Simulation summary

monoclinic ScZr5N4 in C2/m by DFT (r2SCAN) → nearest neighbours (Zr–N) 2.21 Å, nearest neighbours (Sc–N) 2.23 Å